{"formula": "Zr3TiCo3", "sg": "C2/m", "xc": "r2SCAN meta-GGA", "C46 [GPa]": 0.7}
{"formula": "CaRh3SnGe (calcium rhodium tin germanide)", "sg": "P-6m2", "xc": "DFT (PBEsol)", "Γ-point frequency of the computational cell's topmost phonon branch [cm-1]": 310.6}
{"formula": "amorphous ZrO2", "case": "C on Zr's site, mean over sites", "xc": "r2SCAN meta-GGA", "remark": "the same calculation in HSE06 failed its lab check; a learned potential made the glass", "transition level ε(+1/0) measured from the VBM [eV]": 0.43, "transition level ε(0/−1) measured from the VBM [eV]": 3.88, "transition level ε(−1/−2) measured from the VBM [eV]": 2.80, "transition level ε(0/−2) measured from the VBM [eV]": 3.34}
{"formula": "In4As3P", "sg": "P-43m", "case": "conduction electrons", "xc": "HSE06 + spin-orbit coupling", "Seebeck coefficient S at T = 600 K and doping concentration 1e+18 cm⁻³ [uV/K]": -196, "Seebeck coefficient S at T = 600 K and doping concentration 1e+19 cm⁻³ [uV/K]": -73}